Q: What does r²SCAN give for tetragonal YPO4?
A: The unit cell volume (24 atoms) is 287.3 Å³.